Calculated properties

Ni<sub>2</sub>PdTe<sub>4</sub> [Fd-3m] by r²SCAN => minimum Ni–Te interatomic distance 2.59 angstrom, minimum Pd–Te interatomic distance 2.60 angstrom
Sc<sub>2</sub>RuPt [Fm-3m] by r²SCAN => minimum Sc–Pt interatomic distance 2.79 angstrom, minimum Sc–Ru interatomic distance 2.79 angstrom
Sm<sub>4</sub>Pd<sub>4</sub>Si<sub>3</sub> [C2/c] by r²SCAN => minimum Pd–Si interatomic distance 2.43 angstrom, minimum Sm–Pd interatomic distance 3.00 angstrom
Cs₂OsI₂Cl₄ [I4/mmm] by r2SCAN+rVV10 => minimum Os–Cl interatomic distance 2.34 angstrom, minimum Os–I interatomic distance 2.71 angstrom, minimum Cs–Cl interatomic distance 3.70 angstrom
Ca2Pd4Sn3Sb [P-4m2] by r²SCAN => minimum Pd–Sn interatomic distance 2.61 angstrom, minimum Pd–Sb interatomic distance 2.70 angstrom, minimum Ca–Pd interatomic distance 3.47 angstrom
NaAgHfCl<sub>6</sub> [P-31c] by r2SCAN+rVV10 => minimum Hf–Cl interatomic distance 2.46 angstrom, minimum Ag–Cl interatomic distance 2.73 angstrom, minimum Na–Cl interatomic distance 2.78 angstrom
InTa<sub>4</sub>Se<sub>8</sub> [F-43m] by r²SCAN => minimum Ta–Se interatomic distance 2.53 angstrom, minimum In–Se interatomic distance 2.56 angstrom
Sc<sub>5</sub>Rh<sub>4</sub>Si<sub>6</sub> [Immm] by r²SCAN => minimum Rh–Si interatomic distance 2.35 angstrom, shortest Si–Si bond length 2.35 angstrom, minimum Sc–Si interatomic distance 2.70 angstrom
Ca<sub>3</sub>LaB<sub>24</sub> [Cmmm] by r²SCAN => shortest B–B bond length 1.66 angstrom, minimum Ca–B interatomic distance 3.02 angstrom, minimum La–B interatomic distance 3.04 angstrom
LaScGe<sub>2</sub>O<sub>7</sub> [C2] by r²SCAN => minimum Ge–O interatomic distance 1.73 angstrom, minimum Sc–O interatomic distance 2.07 angstrom, minimum La–O interatomic distance 2.35 angstrom
YNi<sub>4</sub>CuSn<sub>2</sub> [R-3m] by r²SCAN => minimum Ni–Cu interatomic distance 2.37 angstrom, minimum Ni–Sn interatomic distance 2.49 angstrom, minimum Y–Ni interatomic distance 2.97 angstrom
C<sub>10</sub>H<sub>13</sub>NO<sub>3</sub> [P-1] by r2SCAN+rVV10 => minimum H–O interatomic distance 0.98 angstrom, minimum C–H interatomic distance 1.08 angstrom, minimum O–N interatomic distance 1.32 angstrom, minimum C–N interatomic distance 1.33 angstrom, shortest C–C bond length 1.38 angstrom